DFT results

According to r²SCAN shifted to the HSE06 gap + spin-orbit coupling, Bi5O7Br (Cmce) has a direct absorption edge (α = 1 μm⁻¹) of 3.77 eV, a calculated offset of the absorption onset above the band gap of 0.19 eV, a direct absorption edge (α = 10 μm⁻¹) of 4.04 eV, an α at 589 nm (direct transitions only) of 0.00 per μm and an ideal PCE at 0.5 μm absorber thickness (direct transitions only) of 0.4 %.

At the r²SCAN+rVV10 shifted to the HSE06 gap level, C16H13Br4N (P-1) shows a direct absorption edge (α = 1 μm⁻¹) of 3.49 eV, a calculated offset of the absorption onset above the band gap of 0.10 eV, a direct absorption edge (α = 10 μm⁻¹) of 3.70 eV, an α at 589 nm (direct transitions only) of 0.00 per μm and an ideal PCE at 0.5 μm absorber thickness (direct transitions only) of 1.3 %.

According to r²SCAN shifted to the HSE06 gap, Sr3MgTa2O9 (P-3m1) has a direct absorption edge (α = 1 μm⁻¹) of 5.39 eV, a calculated offset of the absorption onset above the band gap of 0.52 eV, a direct absorption edge (α = 10 μm⁻¹) of 5.77 eV, an α at 589 nm (direct transitions only) of 0.00 per μm and an ideal PCE at 0.5 μm absorber thickness (direct transitions only) of 0.0 %.

According to r²SCAN+U+rVV10 shifted to the HSE06 gap, KBiMnCl6 (P-31c) has a direct absorption edge (α = 1 μm⁻¹) of 4.78 eV, a calculated offset of the absorption onset above the band gap of 0.04 eV, a direct absorption edge (α = 10 μm⁻¹) of 5.04 eV, an α at 589 nm (direct transitions only) of 0.00 per μm and an ideal PCE at 0.5 μm absorber thickness (direct transitions only) of 0.0 %.

According to r²SCAN+rVV10 shifted to the HSE06 gap, C8H5Cl2NO2S4 (P-1) has a direct absorption edge (α = 1 μm⁻¹) of 3.01 eV, a calculated offset of the absorption onset above the band gap of 0.04 eV, a direct absorption edge (α = 10 μm⁻¹) of 3.16 eV, an α at 589 nm (direct transitions only) of 0.00 per μm and an ideal PCE at 0.5 μm absorber thickness (direct transitions only) of 4.4 %.

According to r²SCAN shifted to the HSE06 gap, BaLaF5 (C2/c) has a direct absorption edge (α = 1 μm⁻¹) of 9.39 eV, a calculated offset of the absorption onset above the band gap of 0.12 eV, a direct absorption edge (α = 10 μm⁻¹) of 9.52 eV, an α at 589 nm (direct transitions only) of 0.00 per μm and an ideal PCE at 0.5 μm absorber thickness (direct transitions only) of 0.0 %.

At the r²SCAN shifted to the HSE06 gap + spin-orbit coupling level, Rb2U3O8(TeO3)2 (P-1) shows a direct absorption edge (α = 1 μm⁻¹) of 3.73 eV, a calculated offset of the absorption onset above the band gap of 0.20 eV, a direct absorption edge (α = 10 μm⁻¹) of 4.27 eV, an α at 589 nm (direct transitions only) of 0.00 per μm and an ideal PCE at 0.5 μm absorber thickness (direct transitions only) of 0.5 %.

At the r²SCAN+U+rVV10 shifted to the HSE06 gap level, MnZrBr6 (P-31c) shows a direct absorption edge (α = 1 μm⁻¹) of 3.42 eV, a calculated offset of the absorption onset above the band gap of 0.03 eV, a direct absorption edge (α = 10 μm⁻¹) of 3.48 eV, an α at 589 nm (direct transitions only) of 0.00 per μm and an ideal PCE at 0.5 μm absorber thickness (direct transitions only) of 1.6 %.

According to r²SCAN+rVV10 shifted to the HSE06 gap, C15H20ClNO3 (P-1) has a direct absorption edge (α = 1 μm⁻¹) of 4.70 eV, a calculated offset of the absorption onset above the band gap of 0.02 eV, a direct absorption edge (α = 10 μm⁻¹) of 4.70 eV, an α at 589 nm (direct transitions only) of 0.00 per μm and an ideal PCE at 0.5 μm absorber thickness (direct transitions only) of 0.0 %.

At the r²SCAN+rVV10 shifted to the HSE06 gap level, Cs4RbBr5 (Immm) shows a direct absorption edge (α = 1 μm⁻¹) of 5.56 eV, a calculated offset of the absorption onset above the band gap of 0.02 eV, a direct absorption edge (α = 10 μm⁻¹) of 6.17 eV, an α at 589 nm (direct transitions only) of 0.00 per μm and an ideal PCE at 0.5 μm absorber thickness (direct transitions only) of 0.0 %.

At the r²SCAN shifted to the HSE06 gap level, KBOF2 (P21/c) shows a direct absorption edge (α = 1 μm⁻¹) of 8.83 eV, a calculated offset of the absorption onset above the band gap of 0.73 eV, a direct absorption edge (α = 10 μm⁻¹) of 10.37 eV, an α at 589 nm (direct transitions only) of 0.00 per μm and an ideal PCE at 0.5 μm absorber thickness (direct transitions only) of 0.0 %.

According to r²SCAN shifted to the HSE06 gap, K2BaNpF8 (I-4m2) has a direct absorption edge (α = 1 μm⁻¹) of 6.93 eV, a calculated offset of the absorption onset above the band gap of 2.78 eV, a direct absorption edge (α = 10 μm⁻¹) of 7.10 eV, an α at 589 nm (direct transitions only) of 0.00 per μm and an ideal PCE at 0.5 μm absorber thickness (direct transitions only) of 0.0 %.